Simulation summary

According to DFT (r2SCAN), HfTa3Ir4Sn4 in P-43m has a cell volume V of 241.4 Å³ and a number of atoms in the cell of 12.
At the DFT (r2SCAN) level, Cs₂KLuF₆ in I4/m shows a unit cell volume of 410.6 Å³ and a number of atoms in the cell of 20.
According to r2SCAN+rVV10, IrSbTe in P2₁3 has a cell volume V (12 atoms) of 265.1 Å³.
At the DFT (r2SCAN) level, Hg₃SSe₂ in Cmc2₁ shows a unit cell volume of 683.8 Å³ and a number of formula units Z of 4.
At the r2SCANh level, NiPd3O8 in R-3m shows a unit cell volume (hexagonal axes) of 434.5 Å³ and a number of formula units Z of 3.
According to WC, CaCdF₄ in I4₁/amd has a cell volume of 312.6 Å³, a number of atoms in the cell of 24 and a volume per atom of 13.03 Å³.
According to SevenNet-l3i5 (machine-learned potential), HfRu₃C in R3̄m has a conventional cell volume (hexagonal axes, Z = 3) of 204.4 Å³.
According to rev-vdW-DF2, Ru₄CuPtAl₆ in C2/m has a cell volume V (24 atoms) of 324.5 Å³ and a volume per atom of 13.52 Å³.
According to DFT (r2SCAN), Ba₂N in R3̄m has a unit cell volume (hexagonal axes) of 320.1 Å³ and a number of formula units Z of 3.
At the DFT (PBEsol) level, In5GaNAs5 in Cm shows a cell volume of 594.5 Å³ and a number of atoms in the cell of 24.
According to vdW-DF2, Zn₂PdNi in P4/mmm has a volume of the unit cell (4 atoms) of 58.79 Å³.
At the MACE-MPA-0+D3(BJ) (machine-learned potential) level, ordered Mg₀.₅Cd₀.₅ZnSiO₄ in C2 (remark: doubtful: it relaxed to a cell whose proportions differ from the given one's by over 8%) shows a unit cell volume of 329.1 Å³ and a number of atoms in the cell of 28.
According to DFT (PBE), KMgAlF₆ in F4̄3m has a unit cell volume of 467.3 Å³ and a number of formula units Z of 4.
At the DFT (r2SCAN) level, KRhSnO₄ in Imma shows a volume of the unit cell (Z = 4) of 391.7 Å³.
At the DFT (PBEsol) level, Mg₃Tl in Fm3̄m shows a cell volume of 364.3 Å³, a number of atoms in the cell of 16 and a volume per atom of 22.77 Å³.
At the hybrid DFT (HSE06) level, LaNiGa₃ in I4mm shows a volume of the conventional unit cell of 188.3 Å³ and a number of atoms in the cell of 10.
According to DFT (r2SCAN), SrPdPO₆ in P312 has a unit cell volume of 111.8 Å³ and a number of formula units Z of 1.
According to PET-OMAD-S (machine-learned potential), Zr₂MoGe₆ in C222 has a unit-cell volume (18 atoms) of 299.0 Å³ and a volume per atom of 16.61 Å³.
At the r2SCAN+rVV10 level, Rb₅Ce₂GdS₈ in Cm shows a cell volume of 2820 Å³ and a number of formula units Z of 6.
At the DFT (PBE) level, ordered Hf₀.₅Zr₀.₅O₂ in Pc shows a cell volume V of 142.2 Å³ and a number of atoms in the cell of 12.
According to MACE-MPA-0 (machine-learned potential), Mg₂CeCu₉ in P6₃/mmc has a unit-cell volume (Z = 2) of 360.4 Å³.
At the DFT (PBEsol) level, MoAg8 in I4/mmm shows a unit-cell volume (18 atoms) of 301.2 Å³.
At the DFT (r2SCAN) level, Mg6TiO8 in Fm-3m shows a conventional cell volume of 598.5 Å³, a number of formula units Z of 4 and a volume per atom of 9.975 Å³.
At the DFT (LDA) level, HgGeNAs in P3m1 shows a unit-cell volume of 76.35 Å³ and a number of atoms in the cell of 4.